First-principles data

HfF4 in P21/c, monoclinic / r2SCAN / nearest neighbours (Hf–F): 2.03 Å
hawleyite (CdS) / MPB, on r2SCAN with the gap of HSE06 / least pitch of two waveguides at 1550 nm: 1875 nm
Ag3AuSc4 in P4/mmm, tetragonal / PBEsol / lowest optical phonon at the zone centre (negative if imaginary): 53.89 cm⁻¹ / resistivity from phonons at 300 K (in the basal plane): 28.30 μΩ cm / resistivity from phonons at 300 K (along c): 32.46 μΩ cm / electron-phonon coupling constant λ: 0.497 / electrons' mean free path at 300 K: 3.692 nm
MoO3 in P63/m / r2SCAN (remark: without LO-TO splitting) / highest zone-center phonon: 1046 cm⁻¹; vs experiment: MoO3 (Pnma): highest zone-centre phonon = 1000 cm⁻¹ (298 K, b_u Mo-O1 stretch, infrared spectroscopy)
NiAlCr4S8 in F-43m / r2SCAN and HSE06 / static dielectric constant: 10.7
Sn7TiO16 in Immm, orthorhombic, Mn_Sn center, site 2c at 0.5 0.5 0, in the growth that favours it most / r2SCAN with HSE06 band edges / formation energy with Fermi level in mid gap: 0.39 eV
Sn2Sr3Ge2 in Immm, orthorhombic / r2SCAN / mean Bader basin volume (Sr): 21.9 Å³ / mean Bader basin volume (Sn): 43.4 Å³ / mean Bader basin volume (Ge): 31.5 Å³
WSe2, Co diffusing interstitially, bulk 2H, q=+1, unpaired electrons: 2 / RPA+ on r2SCAN's orbitals (remark: this method missed its lab check) / migration barrier (within the (0 0 1) plane): 0.65 eV
SrMoO4 in I41/amd / HSE06+BSE / binding energy of the lowest direct exciton: 2.087 eV / energy of the lowest bright exciton: 3.667 eV / refractive index at 589 nm with excitons: 1.860; vs experiment: SrMoO4 (I41/a): refractive index = 1.91 (at 589 nm)
IO2F in P212121, orthorhombic, electrons as charge carriers / HSE06 + SOC / Seebeck coefficient at 600 K (doping 1e+18 per cm³): -608 μV/K / Seebeck coefficient at 600 K (doping 1e+19 per cm³): -410 μV/K / Seebeck coefficient at 600 K (doping 1e+20 per cm³): -214 μV/K / Seebeck coefficient at 600 K (doping 1e+21 per cm³): -67 μV/K
Bi2Se2S in R-3m, rhombohedral / HSE06 + SOC / undoped conductivity over relaxation time (300 K): 0.033 ×10¹⁸ per Ω m s / undoped conductivity over relaxation time (600 K): 0.35 ×10¹⁸ per Ω m s / undoped conductivity over relaxation time (900 K): 1.1 ×10¹⁸ per Ω m s
Cs2LiAlTe2Br2 in P2/c / HSE06 / theoretical band gap: 2.77 eV